Calculated properties

| Compound | Symmetry | Functional | Remark | Total magnetic moment per formula unit [μB] |
|---|---|---|---|---|
| Li₄NbS₂Cl₃ | R3m | HSE06+D3 | - | 0.00 |
| ScNbMnFe | P4₂/mmc | DFT (r2SCAN) | another spin order may be lower | 3.12 |
| Mn₂BiSe | C2/m | DFT (PBEsol) | another spin order may be lower | 7.88 |
| LaHfFe2 | Pmmn | DFT (r2SCAN) | - | 0.00 |
| Fe₆AgSn₄ | R3̄m | DFT (PBEsol) | another spin order may be lower | 12.41 |
| Nd₂HfN₃ | P3̄m1 | DFT (r2SCAN) | 4f moments left out | 0.00 |
| Ir3WO8 | Immm | DFT (r2SCAN) | - | 1.16 |
| cupric chloride (CuCl₂) | C2/m | DFT (PBE) | - | 0.00 |